DFT results

AlSi₇C₈ (F4̄3m)
functional: DFT (r2SCAN)
net spin moment: 0.0 μ_B/atom

MoOCl2 (C2/m)
functional: r2SCAN+U+rVV10
remark: in its own antiferromagnetic order
net spin moment: 0.0 μ_B/atom

Tl2CuPdF6 (I4/mmm)
functional: DFT (r2SCAN)
net spin moment: 0.0 μ_B/atom

Sr4V4O11 (R-3m)
functional: DFT (r2SCAN)
remark: the magnetic order is undecided
net spin moment: 0.0 μ_B/atom

ZrMnCoPb (F4̄3m)
functional: rev-vdW-DF2
remark: not the ground state; doubtful: the cells may be in different spin or electronic states, so their differences needn't come from the stated change
net spin moment: 1.0 μ_B/atom

YFeO₂(AsO₄) (P1̄)
functional: r2SCAN+U+rVV10
net spin moment: 0.0 μ_B/atom

CsCl-type caesium auride (Pm3̄m)
functional: DFT (r2SCAN)
net spin moment: 0.0 μ_B/atom

Rb₄NaMn₃Br₁₂ (Im3̄m)
functional: r2SCAN+U+rVV10
net spin moment: 0.7 μ_B/atom

Y₃C (Immm)
functional: r2SCAN+rVV10
net spin moment: 0.0 μ_B/atom

Ba2LaRuO6 (R-3), -1% uniaxial strain along [0001]
functional: B1WC
remark: not the ground state
net spin moment: 0.3 μ_B/atom

Fe₅Pt₄Co (P4/mmm)
functional: hybrid DFT (HSE06)
net spin moment: 2.0 μ_B/atom

ScTiN₂ (R3̄m)
functional: DFT (r2SCAN)
net spin moment: 0.0 μ_B/atom